Calculated properties

Calculations on Mn9Ni3O16 (C2) with r2SCAN (remark: another spin order may be lower) yield a total magnetic moment of 3.00 μB per formula unit.
Calculations on B2 CoSc with r2SCAN yield a total magnetic moment of 0.00 μB per formula unit.
With PBEsol, we obtain for Co6CuRhTa4 (Cm) (remark: another spin order may be lower) a total magnetic moment of 2.20 μB per formula unit.
Calculations on AlHfMo (Imma) with r2SCAN yield a total magnetic moment of 0.00 μB per formula unit.
Calculations on AlSiSr (P-6m2) with r2SCAN yield a total magnetic moment of 0.00 μB per formula unit.
With LDA, we obtain for Ni2Sn5 (I4/mmm) a total magnetic moment of 0.00 μB per formula unit.
With r2SCAN+rVV10, we obtain for Br8InNa2Pu (P2/m) a total magnetic moment of 0.00 μB per formula unit.
With r2SCAN+rVV10, we obtain for AsTe2ThY (P21/m) a total magnetic moment of 0.00 μB per formula unit.
With MS-PBEl, we obtain for Pd3Rh (Pmmm) (remark: doubtful) a total magnetic moment of 0.00 μB per formula unit.
With PBEsol, we obtain for Ni3Cu2Pt (C2/m) (remark: another spin order may be lower) a total magnetic moment of 1.51 μB per formula unit.
With r2SCAN, we obtain for TiNbOs (Cmcm) a total magnetic moment of 0.00 μB per formula unit.
Calculations on Au2Ho (I4/mmm) with PBEsol+U (remark: other calculations of this phase find no net moment) yield a total magnetic moment of 4.04 μB per formula unit.
Calculations on NaSe2Tb (R-3m) with TM (remark: other calculations of this phase find no net moment) yield a total magnetic moment of 6.0 μB per formula unit.
Calculations on CaMn2SnO6 (P21) with r2SCAN+U (remark: the magnetic order is undecided) yield a total magnetic moment of 8.0 μB per formula unit.
Calculations on B8C8Nd7S3SeTe (Aea2) with r2SCAN+rVV10 (remark: 4f moments left out) yield a total magnetic moment of 0.00 μB per formula unit.
With r2SCAN, we obtain for Au20Co18Ge3 (I4/mmm) (remark: the magnetic order is undecided) a total magnetic moment of 33.19 μB per formula unit.